Calculations on Sc<sub>2</sub>CrMoN<sub>4</sub> in P1 with DFT-r2SCAN yield a magnetic moment of 0.00 μB/atom.

Calculations on Fe<sub>3</sub>Ni<sub>4</sub>Ge in P4/mmm (under an applied pressure of 8 GPa) with DFT-r2SCAN yield a magnetic moment of 1.30 μB/atom.

Calculations on LiCuGe in P4/nmm with DFT-r2SCAN yield a magnetic moment of 0.00 μB/atom.

With r²SCAN+rVV10, we obtain for NaAgPdCl<sub>4</sub> in Pcca a magnetic moment of 0.00 μB/atom.

With r²SCAN+U, we obtain for CdMnSnO4 in Imma a magnetic moment of 0.00 μB/atom.

With r²SCAN+rVV10, we obtain for Sr3V2O8 in R-3m a magnetic moment of 0.00 μB/atom.

With r²SCAN+U, we obtain for KTl<sub>2</sub>Cu<sub>2</sub>F<sub>7</sub> in I4/mmm a magnetic moment of 0.00 μB/atom.

With r²SCAN+rVV10, we obtain for Ca<sub>2</sub>MgTe<sub>3</sub> in P6<sub>3</sub>/mcm a magnetic moment of 0.00 μB/atom.

Calculations on Cd<sub>31</sub>TiSe<sub>32</sub> in Pm-3m with DFT-r2SCAN yield a magnetic moment of 0.00 μB/atom.

Calculations on calcium orthotellurate (Ca<sub>3</sub>TeO<sub>6</sub>) in P-31c with DFT-r2SCAN yield a magnetic moment of 0.00 μB/atom.

With DFT-r2SCAN, we obtain for CrB-type niobium monoboride a magnetic moment of 0.00 μB/atom.

Calculations on WFeB in Pnma with DFT-r2SCAN yield a magnetic moment of 0.00 μB/atom.

With DFT-r2SCAN, we obtain for Eu<sub>3</sub>Cu<sub>2</sub>Zn<sub>2</sub>P<sub>4</sub> in P-3m1 a magnetic moment of 1.91 μB/atom.

With r²SCAN+U, we obtain for SrMnO<sub>2</sub> in R-3m a magnetic moment of 0.00 μB/atom.

Calculations on CrSn4 in Im-3m (on the lattice of CrAl4) with DFT (LDA) yield a magnetic moment of 0.32 μB/atom.

With DFT-r2SCAN, we obtain for NdGa<sub>2</sub>Sb in P4/mmm a magnetic moment of 0.81 μB/atom.